Calculated properties

At the r²SCAN+rVV10 level, orthorhombic EuYbInS4 (Pnma) shows an E_hull of 4 meV per atom, a cohesion energy of 4.58 eV atom⁻¹, a DOS at the Fermi level of 1.19 per eV per atom, a bare Sommerfeld coefficient of 19.60 mJ/(mol K²), a calculated density of 5.11 g cm⁻³ and a ΔE_f with SOC of -1.800 eV atom⁻¹.

At the r²SCAN level, orthorhombic Ti3Ru (Immm) shows an E_hull of 3 meV per atom, a cohesion energy of 5.52 eV atom⁻¹, a DOS at the Fermi level of 1.02 per eV per atom, a bare Sommerfeld coefficient of 9.60 mJ/(mol K²) and a calculated density of 6.48 g cm⁻³.

At the r²SCAN level, orthorhombic ScHf3Co4 (Pmmm) shows an E_hull of 0.0 meV per atom, a cohesion energy of 5.66 eV atom⁻¹, a DOS at the Fermi level of 0.40 per eV per atom, a bare Sommerfeld coefficient of 7.52 mJ/(mol K²), a calculated density of 10.71 g cm⁻³ and a ΔE_f with SOC of -0.414 eV atom⁻¹.

According to r²SCAN, tetragonal TiVRu2 (P4/mmm) has an E_hull of 27 meV per atom, a cohesion energy of 6.04 eV atom⁻¹, a DOS at the Fermi level of 0.79 per eV per atom, a bare Sommerfeld coefficient of 7.44 mJ/(mol K²) and a calculated density of 8.99 g cm⁻³.